First-principles data

the NiAl(110)/Ga2O3(010) (β-gallia type) interface was studied in r2SCAN+rVV10 with HSE06 band edges, where its φBn equals 1.11 eV.